Task: estimate the r2SCAN result for Ti8Mo2Os (C2/m).
Answer: reflectance (450 nm) 53 %, reflectance (550 nm) 52 %, reflectance (633 nm) 53 % and reflectance (650 nm) 53 %